Formula	Space group	Theory	Remark	Result
monoclinic C10H16Cl4CoN6O2	C2/c	r2SCAN+rVV10	-	E above hull 146 meV atom⁻¹; cohesion energy 4.50 eV atom⁻¹; volumetric mass density 1.85 g/cm3
triclinic RuRbH2Cl8	P-1	r2SCAN+rVV10	-	E above hull 11 meV atom⁻¹; cohesion energy 2.87 eV atom⁻¹; volumetric mass density 2.84 g/cm3
monoclinic MoZnF5	P2_1/c	r2SCAN+U	-	E above hull 67 meV atom⁻¹; volumetric mass density 4.46 g/cm3
rhombohedral W2MnLa2Ra2O12	R-3m	r2SCAN+U	-	E above hull 35 meV atom⁻¹; volumetric mass density 8.35 g/cm3
KYZnBr6	P-31c	r2SCAN+rVV10	-	E above hull 49 meV atom⁻¹; cohesion energy 3.46 eV atom⁻¹; volumetric mass density 3.80 g/cm3
monoclinic C14H16Cl2N4O4	C2/c	r2SCAN+rVV10	-	E above hull 211 meV atom⁻¹; cohesion energy 4.80 eV atom⁻¹; volumetric mass density 1.61 g/cm3
tetragonal NpRb2I5Cl	I4mm	r2SCAN+U	-	E above hull 41 meV atom⁻¹; volumetric mass density 4.42 g/cm3
monoclinic VTiInBr6	C2	r2SCAN+U+rVV10	-	E above hull 40 meV atom⁻¹; volumetric mass density 4.15 g/cm3
monoclinic HoPmO2Te	P2_1/m	DFT-r2SCAN	4f levels left out	E above hull 1 meV atom⁻¹; volumetric mass density 7.40 g/cm3; formation energy per atom including spin-orbit coupling -3.239 eV atom⁻¹
Li2FeSi4O10	P-1	r2SCAN+U	-	E above hull 52 meV atom⁻¹; volumetric mass density 2.77 g/cm3
triclinic VMnNaS3	P-1	DFT-r2SCAN	-	E above hull 86 meV atom⁻¹; cohesion energy 4.15 eV atom⁻¹; volumetric mass density 3.28 g/cm3
hexagonal Rb2Mo3O12Se	P6_3	DFT-r2SCAN	-	E above hull 0.0 meV atom⁻¹; cohesion energy 5.04 eV atom⁻¹; volumetric mass density 4.35 g/cm3
KPm2AgS4	Cmcm	r2SCAN+rVV10	4f levels left out	E above hull 9 meV atom⁻¹; volumetric mass density 4.70 g/cm3
hexagonal BaInBO3F2	P6_3/m	DFT-r2SCAN	-	E above hull 66 meV atom⁻¹; cohesion energy 5.55 eV atom⁻¹; volumetric mass density 5.44 g/cm3
SrPb3Br8	R-3m	r2SCAN+rVV10	-	E above hull 42 meV atom⁻¹; cohesion energy 3.28 eV atom⁻¹; volumetric mass density 5.27 g/cm3; formation energy per atom including spin-orbit coupling -1.283 eV atom⁻¹
monoclinic PuRb3F7	Cm	r2SCAN+U	-	E above hull 3 meV atom⁻¹; volumetric mass density 4.49 g/cm3